Simulation summary

r²SCAN+SOC predicts that electrons as charge carriers in AgPS3 [C2/m] has a thermopower at 300 K for a doping level of 1e+18 cm⁻³ of -551 μV K⁻¹, a thermopower at 300 K for a doping level of 1e+19 cm⁻³ of -354 μV K⁻¹, a thermopower at 300 K for a doping level of 1e+20 cm⁻³ of -168 μV K⁻¹ and a thermopower at 300 K for a doping level of 1e+21 cm⁻³ of -50 μV K⁻¹.

HSE06+SOC gives free holes in Ag3CsSe2 [C2/m] a thermopower at 300 K for a doping level of 1e+18 cm⁻³ of 544 μV K⁻¹, a thermopower at 300 K for a doping level of 1e+19 cm⁻³ of 347 μV K⁻¹, a thermopower at 300 K for a doping level of 1e+20 cm⁻³ of 158 μV K⁻¹ and a thermopower at 300 K for a doping level of 1e+21 cm⁻³ of 38 μV K⁻¹.

r²SCAN+SOC predicts that free holes in BaBiLaO6Sr [P-1] has a thermopower at 300 K for a doping level of 1e+18 cm⁻³ of 679 μV K⁻¹, a thermopower at 300 K for a doping level of 1e+19 cm⁻³ of 482 μV K⁻¹, a thermopower at 300 K for a doping level of 1e+20 cm⁻³ of 293 μV K⁻¹ and a thermopower at 300 K for a doping level of 1e+21 cm⁻³ of 137 μV K⁻¹.

r²SCAN+SOC gives free holes in O9Sr3W2 [C2/c] a thermopower at 300 K for a doping level of 1e+18 cm⁻³ of 725 μV K⁻¹, a thermopower at 300 K for a doping level of 1e+19 cm⁻³ of 527 μV K⁻¹, a thermopower at 300 K for a doping level of 1e+20 cm⁻³ of 329 μV K⁻¹ and a thermopower at 300 K for a doping level of 1e+21 cm⁻³ of 134 μV K⁻¹.

HSE06+SOC gives holes in CdP4 [P21/c] a thermopower at 300 K for a doping level of 1e+18 cm⁻³ of 349 μV K⁻¹, a thermopower at 300 K for a doping level of 1e+19 cm⁻³ of 170 μV K⁻¹, a thermopower at 300 K for a doping level of 1e+20 cm⁻³ of 90 μV K⁻¹ and a thermopower at 300 K for a doping level of 1e+21 cm⁻³ of 35 μV K⁻¹.

r²SCAN+SOC gives electrons in BaTi6O13 [P-1] (remark: The electrons are so heavy that they may hop rather than move in bands, which the calculation assumes) a thermopower at 300 K for a doping level of 1e+18 cm⁻³ of -732 μV K⁻¹, a thermopower at 300 K for a doping level of 1e+19 cm⁻³ of -534 μV K⁻¹, a thermopower at 300 K for a doping level of 1e+20 cm⁻³ of -336 μV K⁻¹ and a thermopower at 300 K for a doping level of 1e+21 cm⁻³ of -141 μV K⁻¹.